compound	space group	functional	result
Ti₄GaSi₇	#119	r2SCAN	unit cell volume (Z = 2) 344.9 Å³
VSnO₄	#65	PBEsol	unit cell volume (Z = 2) 131.5 Å³
NaSr2AlP3	C2/m	r²SCAN+rVV10	unit cell volume 1326 Å³; number of atoms in the cell 56
Cs4HgCdSn2	C2/m	r²SCAN+rVV10	unit cell volume (16 atoms) 715.2 Å³
ordered Mg₀.₈Zn₀.₂O	#12	r2SCAN	unit cell volume (20 atoms) 186.6 Å³
CaTi₂In₂Ga₂	#44	HSE06	unit cell volume (Z = 2) 280.9 Å³
D023 HfAl3	I4/mmm	PET-OMAD-S (machine-learned potential)	unit cell volume 268.3 Å³; number of formula units Z 4; volume per atom 16.77 Å³
PbCdS₂	#156	PBE	unit cell volume 122.8 Å³; number of atoms in the cell 4
Zn₄SnP₄	#115	r2SCAN	unit cell volume (36 atoms) 724.7 Å³; volume per atom 20.13 Å³
Na₂CdZn₃AlGaO₈	#1	MACE-MPA-0 (machine-learned potential)	unit cell volume 212.0 Å³; number of atoms in the cell 16
BaHgIn	#44	r2SCAN	unit cell volume 387.6 Å³; number of formula units Z 4
Ag6AlF8	P-3m1	r2SCAN	unit cell volume 225.0 Å³; number of formula units Z 1